Computed values

Compound, Space group, Functional, Energy above hull (E_hull) [meV per atom], Cohesion energy [eV atom⁻¹], Volumetric mass density [g/cm^3], Heat of formation with spin-orbit effects included [eV atom⁻¹]
Cu(IO3)2·2H2O, P21/c, r2SCAN+rVV10, 0.0, 3.32, 4.42, -0.696